First-principles data

We ran r²SCAN+U on trigonal InCoTeO6 (P312) and found that its molar heat capacity at constant volume at 50 K is 16.2 J/(mol K), its molar heat capacity at constant volume at 100 K is 53.1 J/(mol K), its molar heat capacity at constant volume at 200 K is 117.0 J/(mol K), its molar heat capacity at constant volume at 298 K is 157.5 J/(mol K), its molar heat capacity at constant volume at 600 K is 203.4 J/(mol K) and its molar heat capacity at constant volume at 1000 K is 216.0 J/(mol K).
When orthorhombic SrLiAs (Pnma) is calculated with DFT-r2SCAN, the molar heat capacity at constant volume at 50 K is 23.1 J/(mol K), the molar heat capacity at constant volume at 100 K is 45.6 J/(mol K), the molar heat capacity at constant volume at 200 K is 63.6 J/(mol K), the molar heat capacity at constant volume at 298 K is 69.0 J/(mol K), the molar heat capacity at constant volume at 600 K is 73.2 J/(mol K) and the molar heat capacity at constant volume at 1000 K is 74.4 J/(mol K).
When BaTiF5 (C2/c) is calculated with r²SCAN+U, the molar heat capacity at constant volume at 50 K is 44.8 J/(mol K), the molar heat capacity at constant volume at 100 K is 88.9 J/(mol K), the molar heat capacity at constant volume at 200 K is 133.7 J/(mol K), the molar heat capacity at constant volume at 298 K is 151.9 J/(mol K), the molar heat capacity at constant volume at 600 K is 168.0 J/(mol K) and the molar heat capacity at constant volume at 1000 K is 172.2 J/(mol K).
When Na3POS3 (Cmc21) is calculated with DFT-r2SCAN, the molar heat capacity at constant volume at 50 K is 48.8 J/(mol K), the molar heat capacity at constant volume at 100 K is 101.6 J/(mol K), the molar heat capacity at constant volume at 200 K is 149.6 J/(mol K), the molar heat capacity at constant volume at 298 K is 169.6 J/(mol K), the molar heat capacity at constant volume at 600 K is 189.6 J/(mol K) and the molar heat capacity at constant volume at 1000 K is 196.0 J/(mol K).
We ran r²SCAN+U on cubic Sc2Ni2O7 (Fd-3m) and found that its molar heat capacity at constant volume at 50 K is 12 J/(mol K), its molar heat capacity at constant volume at 100 K is 55 J/(mol K), its molar heat capacity at constant volume at 200 K is 141 J/(mol K), its molar heat capacity at constant volume at 298 K is 192 J/(mol K), its molar heat capacity at constant volume at 600 K is 249 J/(mol K) and its molar heat capacity at constant volume at 1000 K is 265 J/(mol K).
When orthorhombic Ir2Ni (Immm) is calculated with DFT-r2SCAN, the molar heat capacity at constant volume at 50 K is 18.6 J/(mol K), the molar heat capacity at constant volume at 100 K is 48.0 J/(mol K), the molar heat capacity at constant volume at 200 K is 66.3 J/(mol K), the molar heat capacity at constant volume at 298 K is 70.8 J/(mol K), the molar heat capacity at constant volume at 600 K is 73.8 J/(mol K) and the molar heat capacity at constant volume at 1000 K is 74.4 J/(mol K).
We ran DFT-r2SCAN on cubic Sr4Sb6O19 (I23) and found that its molar heat capacity at constant volume at 50 K is 93 J/(mol K), its molar heat capacity at constant volume at 100 K is 229 J/(mol K), its molar heat capacity at constant volume at 200 K is 429 J/(mol K), its molar heat capacity at constant volume at 298 K is 542 J/(mol K), its molar heat capacity at constant volume at 600 K is 667 J/(mol K) and its molar heat capacity at constant volume at 1000 K is 702 J/(mol K).
We ran DFT-r2SCAN on MgRu2O6 (P321) and found that its molar heat capacity at constant volume at 50 K is 9.9 J/(mol K), its molar heat capacity at constant volume at 100 K is 45.0 J/(mol K), its molar heat capacity at constant volume at 200 K is 120.6 J/(mol K), its molar heat capacity at constant volume at 298 K is 162.9 J/(mol K), its molar heat capacity at constant volume at 600 K is 206.1 J/(mol K) and its molar heat capacity at constant volume at 1000 K is 217.8 J/(mol K).